{"formula": "RhBO₃", "sg": "R3̄c", "xc": "r2SCAN", "vibrational Helmholtz free energy at 50 K [meV atom⁻¹]": 107, "vibrational Helmholtz free energy at 100 K [meV atom⁻¹]": 107, "vibrational Helmholtz free energy at 200 K [meV atom⁻¹]": 102, "vibrational Helmholtz free energy at 298 K [meV atom⁻¹]": 93, "vibrational Helmholtz free energy at 600 K [meV atom⁻¹]": 36, "vibrational Helmholtz free energy at 1000 K [meV atom⁻¹]": -90}
{"formula": "mercury(II) hydroxide nitrate", "sg": "P2₁/c", "case": "holes", "xc": "HSE06 with spin–orbit coupling", "remark": "The holes are so heavy that they may hop rather than move in bands, which the calculation assumes", "max. power factor/τ (T = 300 K) [×10¹⁰ W/(m K² s)]": 11, "max. power factor/τ (T = 600 K) [×10¹⁰ W/(m K² s)]": 13, "max. power factor/τ (T = 900 K) [×10¹⁰ W/(m K² s)]": 12}
{"formula": "K2PdF4", "sg": "C2/m", "xc": "r2SCAN", "C44 [GPa]": 14.6, "C55 [GPa]": 12.6, "C66 [GPa]": 11.4, "C15 [GPa]": 9.1, "C25 [GPa]": 1.2, "C35 [GPa]": 4.5}
{"formula": "RbBi₃O₄I₂", "sg": "Amm2", "xc": "HSE06", "calculated band gap E_g [eV]": 2.59}
{"formula": "TcAl", "sg": "P4/nmm", "xc": "PBEsol", "electrical resistivity at 300 K [μΩ cm]": 22.8}
{"formula": "CrAu₈Ga₂", "sg": "C2/m", "xc": "r2SCAN", "electric field gradient V_zz at Cr [×10²¹ V/m²]": 0.45, "Cr quadrupolar asymmetry parameter η_Q": 0.43, "Cr NQCC (absolute value) [MHz]": 1.62, "frequency of the uppermost Cr NQR line [MHz]": 0.833, "electric field gradient V_zz at Ga [×10²¹ V/m²]": -4.36, "Ga quadrupolar asymmetry parameter η_Q": 0.84}
{"formula": "yttrium scandium gallium garnet (YSGG)", "xc": "r2SCAN", "highest phonon frequency ω_max [1/cm]": 739, "mean vibrational frequency [1/cm]": 362, "equivalent Debye temperature for the first phonon frequency moment [K]": 694, "widest phononic band gap [1/cm]": 0, "energy of zero-point lattice vibrations [meV atom⁻¹]": 67.2, "c_V(298 K) [kJ/(kg K)]": 0.503}
{"formula": "silver(II) fluoride", "sg": "P2₁/c", "case": "+1% (001) biaxial strain, out-of-plane dimension fixed", "xc": "PBEsol", "lowest optical-branch frequency at the BZ center (negative for an imaginary mode) [1/cm]": 62.43}
{"formula": "CaNiAs₂", "sg": "Cmcm", "xc": "r2SCAN", "reflectance dip wavelength [nm]": 390, "reflectance at the local minimum of the reflection spectrum [%]": 38}
{"formula": "Ni₂PdPt₃Sb₆", "sg": "R3̄", "xc": "PBEsol", "longitudinal sound velocity v_l (polycrystalline) [km/s]": 4.053, "polycrystalline transverse sound velocity [km/s]": 1.835, "Debye temperature derived from elastic moduli [K]": 229.6}
{"formula": "oP10-iron tetraboride (100)", "case": "terminated by Fe over B and, on the other side, terminated by B over 2 B", "xc": "r2SCAN", "mean surface excess energy per unit area [J/m²]": 2.36, "mean surface stress (f_xx + f_yy)/2 (tension positive) [N/m]": 2.7}
{"formula": "tetragonal silver mercury iodide", "xc": "r2SCAN+rVV10", "electric field gradient V_zz at I [×10²¹ V/m²]": 30.6, "I quadrupolar asymmetry parameter η_Q": 0.74, "I NQCC (absolute value) [MHz]": 509, "frequency of the uppermost I NQR line [MHz]": 140}
{"formula": "BaCl₂·H₂O", "sg": "Pnma", "case": "sulfur incorporated on the chlorine sublattice (S_{Cl}), 4c site at fractional coordinates (0.38, 0.25, 0.83), growth optimized for forming this defect", "xc": "r2SCAN with HSE06 band edges", "remark": "further charges may be stable", "formation energy with the Fermi level at midgap [eV]": 2.53}
{"formula": "P_Si substitutional impurity at the Er₃Si₅(112̄1)∥Si(001) interface", "case": "1.69×10¹⁴ cm⁻²", "xc": "r2SCAN", "remark": "a lone dopant may differ; an idealized interface; this method failed its lab check", "energy with respect to the main interfacial site when replacing Si in the silicon interior [eV]": 1.34, "relative energy (Si site in the 7th atomic layer of Si vs. main interface site) [eV]": 1.23, "energy difference ΔE (substitutional site in the 3rd Si atomic plane minus main interfacial site) [eV]": 0.85, "energy on the substitutional site in the first atomic layer of Si relative to the main interface site [eV]": 0.49, "E_rel of the interface interstitial vs. the main interface site [eV]": 0.09, "impurity energy on the Si sublattice in the first atomic plane of Er₃Si₅, referenced to the principal interfacial site [eV]": 0.00}
{"formula": "K2CdCl3F", "sg": "Immm", "xc": "r2SCAN+rVV10 shifted to the HSE06 gap", "direct absorption onset at α = 1 μm⁻¹ [eV]": 5.60, "calculated optical absorption onset relative to E_g [eV]": 0.53, "direct absorption onset at α = 10 μm⁻¹ [eV]": 6.31, "linear absorption coefficient (direct transitions, 589 nm) [per μm]": 0.00, "ideal PCE at 0.5 μm absorber thickness (direct transitions only) [%]": 0.0}
{"formula": "Y₆PtSe₃S₂", "sg": "C2/m", "xc": "r2SCAN", "shortest Y–Pt distance [Å]": 2.76, "shortest Y–S distance [Å]": 2.76, "shortest Y–Se distance [Å]": 2.88}
{"formula": "Fr₂HBr", "sg": "R3̄m", "xc": "r2SCAN+rVV10", "hole eff. mass (ab plane) [mₑ]": 4.2, "c-axis hole effective mass [mₑ]": 7.5}
{"formula": "LaY2Sb3", "sg": "P-3m1", "xc": "r2SCAN+rVV10", "mean net atomic charge of La from Bader analysis [e]": 1.58, "mean net atomic charge of Y from Bader analysis [e]": 1.75, "mean net atomic charge of Sb from Bader analysis [e]": -1.69}
{"formula": "SrCaMgH₆", "sg": "P3̄m1", "case": "m/n superlattice, m = 2, n = 2", "xc": "r2SCAN", "directionally averaged hole effective mass (harmonic mean) [mₑ]": 0.480}
{"formula": "VNi15Sn4", "sg": "P4/mmm", "xc": "r2SCAN", "electric field gradient V_zz at V [×10²¹ V/m²]": 1.40, "V quadrupolar asymmetry parameter η_Q": 0.00, "V NQCC (absolute value) [MHz]": 1.76, "frequency of the uppermost V NQR line [MHz]": 0.378}
{"formula": "Na2HfSnS4", "sg": "P2/m", "xc": "r2SCAN", "mean net atomic charge of Na from Bader analysis [e]": 0.87, "mean net atomic charge of Hf from Bader analysis [e]": 2.23, "mean net atomic charge of Sn from Bader analysis [e]": 1.13, "mean net atomic charge of S from Bader analysis [e]": -1.27}
{"formula": "a-(Al₂O₃)₀.₂₇₉(SiO₂)₀.₃₉₅(GeO₂)₀.₂₄₅(B₂O₃)₀.₀₈₂", "xc": "r2SCAN", "remark": "a learned potential made the glass", "ε(0)": 6.029}
{"formula": "SrZn₂AsN", "sg": "Cmcm", "xc": "HSE06", "calculated lowest direct bandgap [eV]": 0.73, "calculated band gap including spin-orbit coupling [eV]": 0.66}
{"formula": "Y₆TeO₁₂", "sg": "R3̄", "case": "nitrogen incorporated on the oxygen sublattice (N_{O}), Wyckoff position 18f (0.04, 0.18, 0.89), at the chemical potential limit most favorable to the defect", "xc": "r2SCAN with HSE06 band edges", "defect formation energy of the +1 charge state for E_F at the valence band edge [eV]": 2.67, "defect formation energy of the 0 charge state for E_F at the valence band edge [eV]": 3.77, "defect formation energy of the -1 charge state for E_F at the valence band edge [eV]": 5.82}
{"formula": "Rb₂TlVSe₄", "sg": "I4̄2m", "xc": "r2SCAN+rVV10", "energy separation between the two highest valence bands [eV]": 0.03}
{"formula": "In₃VO₆", "sg": "R3̄", "xc": "HSE06", "volume per atom [Å^3/atom]": 12.3}
{"formula": "Sc3Cu4Zn2", "sg": "C2/m", "xc": "r2SCAN", "spectral width of the hyperbolic regime [eV]": 0.00, "mean ε2 over 800–2500 nm (interband only, no Drude term)": 50}
{"formula": "Y₄MgV₃O₁₂", "sg": "P1̄", "xc": "r2SCAN+U", "electric field gradient V_zz at Mg [×10²¹ V/m²]": -1.01, "Mg quadrupolar asymmetry parameter η_Q": 0.91, "Mg NQCC (absolute value) [MHz]": 4.88, "frequency of the uppermost Mg NQR line [MHz]": 1.31}
{"formula": "TaMnSi₂", "sg": "Immm", "xc": "r2SCAN", "N(E_F) with SOC [per eV per atom]": 0.37, "cohesive energy E_c including the spin-orbit interaction [eV atom⁻¹]": 5.46}
{"formula": "NbSe2", "sg": "P63mc", "case": "+1% uniaxial strain along [11-20], other dimensions held", "xc": "BEEF-vdW", "density of electronic states g(E) within roughly 0.4 eV on either side of the Fermi level [states/eV per atom]": 0.752}
{"formula": "V2O3", "sg": "P-1", "xc": "r2SCAN+U", "vibrational Helmholtz free energy at 50 K [meV atom⁻¹]": 71, "vibrational Helmholtz free energy at 100 K [meV atom⁻¹]": 71, "vibrational Helmholtz free energy at 200 K [meV atom⁻¹]": 65, "vibrational Helmholtz free energy at 298 K [meV atom⁻¹]": 52, "vibrational Helmholtz free energy at 600 K [meV atom⁻¹]": -23, "vibrational Helmholtz free energy at 1000 K [meV atom⁻¹]": -177}
{"formula": "GeAsS", "sg": "Pnna", "xc": "r2SCAN+rVV10 and r2SCAN", "Fröhlich coupling constant α for electrons": 0.474, "binding energy of the electron polaron [meV]": 12, "m*_pol (electron) [mₑ]": 0.50, "α_h": 0.578, "hole polaron binding energy [meV]": 14, "polaron-renormalized hole effective mass [mₑ]": 0.81}